crystal & space group & system & theory & result \\
\hline
Pd7CoSi2 & I4/mmm, #139 & - & LDA & largest on-site spin moment 2.054 Bohr magnetons \\
InBNAs & R3m, #160 & shear strain of +1.5% between the [1-100] and [0001] directions & r2SCAN & theoretical band gap 0.00 eV \\